At the PBEsol level, NiAu4Ag (P4/mmm) shows a unit cell volume of 94.85 Å³, a number of formula units Z of 1 and a volume per atom of 15.81 Å³.